Computed values

Calculations on Ca6As2PCl3 (space group C2/m, #12) with r2SCAN+rVV10 shifted to the HSE06 gap yield a refractive index along c* at a wavelength of 589 nm of 2.53, a refractive index n along [010] at λ = 589 nm of 2.73 and a n (E ∥ a, λ = 589 nm) of 2.74.
With r2SCAN+U, we obtain for NiV5(PO4)6 (space group P1, #1) a shear modulus of 42.2 GPa, a Young's modulus E of 115 GPa, a transverse contraction ratio of 0.36, a mass per unit volume of 3.44 g/cc, a bulk modulus −V(∂P/∂V) of 138 GPa and an AU of 1.8.
Calculations on Sc2Zr3Sn4 (space group P21/c, #14) with DFT-r2SCAN yield a volume of 23.4 Å^3/atom.
With r2SCAN+rVV10, we obtain for La4BiSb2Se (space group P2/m, #10) a shear modulus of 34.0 GPa, a Young's modulus E of 85.8 GPa, a transverse contraction ratio of 0.26, a mass per unit volume of 6.73 g/cc, a bulk modulus −V(∂P/∂V) of 59.9 GPa and an AU of 1.6.
Calculations on Rb2PtAuO4 (space group Amm2, #38) with DFT-HSE06 yield a computed smallest direct band-gap energy Eg,dir of 1.75 eV.
Calculations on Li_Be in Ag2BeSnS4 (space group I-4, #82) with r2SCAN with HSE06 band edges yield a donor level (+/0) above Ev of 0.12 eV, a donor level (+/0) below Ec of 1.96 eV, an acceptor level (0/-) above Ev of 0.16 eV and an acceptor level (0/-) below Ec of 1.92 eV.
With r2SCAN with spin–orbit coupling, we obtain for holes in half-Heusler NbRuSb (space group F-43m) (remark: The undoped crystal's own electrons and holes change the coefficient by 10 μV/K or more up to 10¹⁸ per cm³ at 600 K and up to 10¹⁹ at 900 K, and the second set's often at heavier doping and lower temperature too. Those values, of which some even have their sign reversed, hang on the gap, and on giving electrons and holes the same relaxation time. HSE06 gives these bands a gap of 1.00 eV) a Seebeck coefficient S at T = 600 K and doping concentration 1e+18 cm⁻³ of 327 uV/K, a Seebeck coefficient S at T = 600 K and doping concentration 1e+19 cm⁻³ of 509 uV/K, a Seebeck coefficient S at T = 600 K and doping concentration 1e+20 cm⁻³ of 321 uV/K and a Seebeck coefficient S at T = 600 K and doping concentration 1e+21 cm⁻³ of 145 uV/K.
Calculations on C14H22N2Sn (space group Cmcm) with r2SCAN+rVV10 yield a N 2p PDOS per atom integrated over occupied states of 3.7, an occupied N 2p band center relative to the valence band maximum of -4.93 eV, a H 1s PDOS per atom integrated over occupied states of 0.6, an occupied H 1s band center relative to the valence band maximum of -6.30 eV, a Sn 5s PDOS per atom integrated over occupied states of 1.7 and an occupied Sn 5s band center relative to the valence band maximum of -5.10 eV.
Calculations on Cu2Cr3SnS8 (space group R-3m, #166) (at a temperature of 600 K) with DFT-r2SCAN yield a cubic force at classical thermal amplitudes (% of harmonic) of 25, a percent of heat-carrying phonon scattering due to four-phonon processes of 12 and a coherences' conductivity κC as a percentage of total lattice thermal conductivity of 4.
With r2SCAN+rVV10, we obtain for orthorhombic NiSi(001) covered by tetragonal Y2BiO2(001) a work of separation of 2.65 J m⁻², a minimum interfacial distance of 2.84 angstrom and a contact potential difference of -0.403 eV.
Calculations on Co5Pt (space group P4/mmm) with DFT-r2SCAN yield an absorption cross section per particle volume (C_abs/V) for a small sphere immersed in water, 400 to 700 nm of 13 μm²/μm³ and an absorption cross section per particle volume (C_abs/V) for a small sphere immersed in water, 700 to 1350 nm of 3.5 μm²/μm³.
With r2SCAN+U, we obtain for KMo5O13 (space group P21, #4) a potassium electric field gradient (Vzz) of -3.23 ×10²¹ V/m², an EFG asymmetry parameter η at the K site of 0.39, an abs(CQ) for K of 4.72 MHz and a highest ν_NQR(K) of 2.42 MHz.
With WC, we obtain for TaMo6 (11-20) (space group R-3, #148) (d_slab = 11.8 Å) a density of states N(E) averaged over approximately EF ± 0.2 eV of 0.813 states/eV per atom.
Calculations on TaMn2Al5 (space group I4/mmm, #139) with DFT-r2SCAN yield a lightness in the CIE L*a*b* color space of 78, a CIE 1976 a* coordinate of 2, a CIELAB b* of 2 and a chroma C* of 3.
With DFT-r2SCAN, we obtain for K3Al2(PO4)3 (space group Pna21) a B/G of 1.58, a longitudinal sound velocity of 5.09 km s⁻¹, a transverse sound velocity of 2.98 km s⁻¹, a mean acoustic wave velocity of 3.31 km s⁻¹, a Debye temperature TD of 395 K and a minimum lattice contribution to the thermal conductivity of 0.99 W m-1 K-1.
With DFT-HSE06, we obtain for InSeI (indium selenoiodide) (space group P3m1, #156) a computed Eg of 2.14 eV.